formula & space group & functional & result \\
\hline
CsRbGe2I6 & Pm & GGA-PBEsol & volume of the conventional unit cell 417.5 Å³; number of formula units Z 1; volume per atom 41.75 Å³ \\
AlIn3AsSb3 & Pmm2 & r²SCAN & unit-cell volume 254.1 Å³; number of formula units Z 1 \\
Y2V2O7 & C2/m & GGA-PBEsol & unit cell volume (Z = 2) 311.8 Å³ \\
Zr3Se2S & R32 & GFN1-xTB (tight binding) & unit cell volume (hexagonal axes, Z = 3) 384.1 Å³ \\
Ca3Cu3Zn & C2/m & r²SCAN & unit cell volume 612.4 Å³; number of formula units Z 4 \\
YIn(BO3)2 & R-3 & r²SCAN & conventional cell volume (hexagonal axes) 335.4 Å³; number of formula units Z 3; volume per atom 11.18 Å³ \\
CsCl-type RuAl & - & MS2 & unit-cell volume (2 atoms) 26.43 Å³ \\
GeTiO3 & R-3 & GGA-PBEsol & cell volume (hexagonal axes) 420.0 Å³; number of atoms in the cell 30 \\
o-HfO2 & Pca21 & MACE-MPA-0 (machine-learned potential) & cell volume (12 atoms) 134.9 Å³; volume per atom 11.24 Å³ \\
GeSiC2 & P-6m2 & rVV10 & unit cell volume 62.91 Å³; number of atoms in the cell 4 \\
Ba2SH2 & I4/mmm & N12 & cell volume (10 atoms) 220.9 Å³ \\
Cs3CeF6 & Fm-3m & r²SCAN & unit cell volume (Z = 4) 1052 Å³ \\
NaAlTe2 & I4/mcm & PBE+D4 & volume of the conventional unit cell (Z = 4) 445.3 Å³ \\
SiC & P63/mmc & GFN1-xTB (tight binding) & conventional cell volume 38.25 Å³; number of atoms in the cell 4; volume per atom 9.563 Å³ \\
cubic perovskite CaTiO3 & - & DFT-LDA & unit cell volume (Z = 1) 55.05 Å³ \\
CaSrTiZrO6 & F-43m & rigid-ion Morse (force field) & unit cell volume (40 atoms) 516.0 Å³ \\
CuMoO4 & C2/c & r2SCAN+rVV10 & conventional cell volume 277.8 Å³; number of atoms in the cell 24 \\
CaMgS2O8 & P-3m1 & r²SCAN & unit cell volume (12 atoms) 147.2 Å³ \\
Ag2GaO3 & C2/m & r²SCAN & unit-cell volume (24 atoms) 305.3 Å³ \\
InGa2S2Se & Cm & r2SCAN+D3(BJ) & unit-cell volume (Z = 4) 593.2 Å³ \\
Ga5AsSb4 & I-4 & GGA-PBEsol & unit cell volume 545.2 Å³; number of formula units Z 2 \\
kesterite Na2ZnSnS4 & - & HSE & conventional cell volume 399.8 Å³; number of formula units Z 2; volume per atom 24.99 Å³ \\
LiSi(HF2)F4 & C2/c & r2SCAN+rVV10 & unit-cell volume 416.9 Å³; number of formula units Z 4 \\
CeZr2N4 & Cmcm & r²SCAN & unit cell volume (28 atoms) 369.3 Å³ \\